Calculated properties

## SrCaZr2O6 (Imm2)
DFT (LDA) results
cell volume (20 atoms): 260.4 Å³